Calculated properties

With r2SCAN+D3(BJ), we obtain for In5Ga3Te4Se4 (P3m1) a volume of 30.7 Å³/atom.
With r2SCAN+rVV10, we obtain for C30H14CuF8O4 (P-1, no. 2) a net moment of 0.02 μB/atom.
With HSE, we obtain for C4H14MgN2O10P2 (P21, no. 4) a calculated band gap of 5.71 eV.
With HSE, we obtain for Au2AgPd2Zn2 (C2/m) (on the lattice of Au2AgCu2Zn2) a calculated band gap of 0.00 eV.
Calculations on C3H6LiO7P (P-1, no. 2) with r2SCAN+rVV10 yield a highest phonon frequency of 3647 cm-1, a highest longitudinal phonon frequency at gamma of 3647 cm-1, a mean phonon frequency of 948 cm-1, a Debye temperature of the mean phonon frequency of 1818 K, a widest phonon gap of 1081 cm-1 and a zero point energy of 176.3 meV/atom.
Calculations on the junction between Ga0.6875Al0.3125As and AlP0.5As0.5 on GaAs(001) with HSE06 + SOC yield an electron barrier from the first layer into the second of -0.376 eV, a hole barrier from the first layer into the second of 0.581 eV, a calculated first layer's gap of 1.72 eV and a calculated second layer's gap of 1.92 eV.
Calculations on Ti8CO (Fm-3m, no. 225) with HSEsol yield a longitudinal speed of sound in a polycrystal of 7.853 km/s, a transverse speed of sound in a polycrystal of 4.373 km/s and an elastic Debye temperature of 599.6 K.
With r²SCAN, we obtain for Zr4RuBi2 (I4/mcm, no. 140) a resistivity times mean free path along worst axis of 63.1 ×10⁻¹⁶ Ω m² and a spin polarisation of current of 11 %.
Calculations on La5Ni2Cu (I4/mcm, no. 140) with r²SCAN yield a states at the Fermi level per eV per atom of its element (La 5d) of 0.96, a states at the Fermi level per eV per atom of its element (La 4f) of 0.10, a states at the Fermi level per eV per atom of its element (Ni 3d) of 0.30 and a states at the Fermi level per eV per atom of its element (Cu 3d) of 0.094.
Calculations on RhPdGa2 (P4/mmm, no. 123) with r²SCAN yield a states at the Fermi level per eV per atom of its element (Rh 4d) of 0.52, a states at the Fermi level per eV per atom of its element (Pd 4d) of 0.22, a states at the Fermi level per eV per atom of its element (Ga 4s) of 0.13 and a states at the Fermi level per eV per atom of its element (Ga 4p) of 0.20.
With r²SCAN, we obtain for the 121Sb Mössbauer resonance in Pd2Sn8Sb (P1, no. 1) an isomer shift against InSb (Sb) of -2.40 mm/s, a quadrupole coupling (Sb) of -3.77 mm/s, a field gradient Vzz (Sb) of 8.59 ×10²¹ V/m² and a field gradient's asymmetry (Sb) of 0.74.
With r²SCAN, we obtain for TaSi2 (I4/mmm) a spin polarisation of the current, negative for the minority spin of 0.00 %, a lowest plasma frequency of any direction of 5.10 eV, a highest plasma frequency of any direction of 6.24 eV, a resistivity times mean free path of 12.8 10⁻¹⁶ Ω m², a resistivity times mean free path, along the best axis of 11.7 10⁻¹⁶ Ω m² and a resistivity times mean free path, along the worst axis of 15.6 10⁻¹⁶ Ω m².